* Zr2KN3 (P-3m1, no. 164), temperature: 300, doping: 20: r2SCAN's bands with HSE06's correction to the gap (with spin-orbit coupling) calculated Eg with SOC (negative values indicate band overlap) 2.64 eV